Simulation summary

According to r²SCAN, MnIrBr6 (R-3) has a DOS within ~0.4 eV of E$_F$ of 0.671 states/eV per atom, a highest phonon frequency at q = 0 for the cell used in the calculation of 213.0 cm⁻¹ and a largest local magnetic moment (spin contribution) of 4.482 μ_B.

At the r²SCAN level, beta-AlNaO$_2$ shows a m$_e$* (DOS) of 0.44 m₀, an effective density of states at the conduction band edge at 300 K of 7.2e+18 per cm³, an energy separation to the next conduction band of 3.28 eV, an effective mass (holes) of 4.6 m₀, a hole DOS mass m$_{dh}$ of 9.2 m₀ and a valence band effective density of states N$_v$ at 300 K of 6.9e+20 per cm³.

At the PET-MAD-S 1.6 (machine-learned potential) level, Al$_2$Cu$_2$PtIrHf$_2$ (Fmm2) shows a cell volume per atom of 16 Å^3/atom.

At the BEEF-vdW level, Mg$_3$Cd$_2$S$_3$Se$_2$ (Imm2) (biaxial ε$_∥$ = -0.8%, (010) plane) shows a hole effective mass (harmonic mean over directions) of 0.527 m₀.